{"compound": "CoFeTi2", "space_group": "P4/mmm", "method": "PBEsol", "total spin moment [μB/formula unit]": 0.82}